Calculated properties

r2SCAN run on yttrium silver tin sulfide (YAgSnS3) (space group P21/m, #11) finished: ΔEf = -1.10 eV atom⁻¹
r²SCAN+U run on silver iron oxide (Ag2FeO4) (space group Fddd, #70) finished: magnetization = 0.50 T, spin polarisation P(EF) = -97 %
r2SCAN run on LiRu7Rh4 (space group P-6m2) finished: ΔEf = -0.01 eV atom⁻¹
rev-vdW-DF2 run on yttrium osmium germanide (YOsGe3) (space group I4mm, #107) finished: lowest q = 0 optical phonon frequency ν_opt (minus sign if imaginary) = 82.44 1/cm
r²SCAN+rVV10 run on Sr3SiO(100) [Pnma]/BaSnO3(110) [Pm-3m] interface finished: ideal work of separation = 2.04 J/m^2, shortest distance across the interface = 2.44 Å, dipole-induced potential shift at the interface = -2.23 eV
r2SCAN run on RuAl on β-Ga2O3(100) finished: energy per unit interface area = -1.92 J/m^2
r2SCAN run on Sr2TiIrO6 (space group C2/m) finished: N(EF) = 0.28 per eV per atom
r²SCAN with HSE06 band edges run on petedunnite (ZnCaSi2O6) (space group C2/c, #15), Si on the Zn site, under the most favorable growth conditions for the defect (remark: further charges may be stable) finished: formation energy E_f of the defect with charge +2 for a Fermi level at the top of the valence band = -4.81 eV, formation energy E_f of the defect with charge +1 for a Fermi level at the top of the valence band = 0.51 eV, formation energy E_f of the defect with charge 0 for a Fermi level at the top of the valence band = 5.27 eV
strained cells' levels (r²SCAN, without spin-orbit coupling) run on cadmium beryllium telluride (Cd3BeTe4) (space group I-42m, #121), temperature: 300, bands: hse06, carriers: electrons, doping: 19 finished: conduction-band deformation potential = 5.6 eV
r²SCAN+rVV10 shifted to the HSE06 gap run on La2GeBr2 (space group R-3m, #166) finished: ordinary refractive index at 589 nm = 2.36, refractive index at 589 nm for light polarized along c = 3.29
DD-r²SCANH run on AlS (aluminum monosulfide) (space group Pnnm, #58) finished: calculated band gap = 3.02 eV
HSE06 run on chalcopyrite cadmium germanium arsenide, substitutional In impurity at the Cd site, substitution level 1/10 (remark: doubtful) finished: substitution energy E_sub = 0.69 eV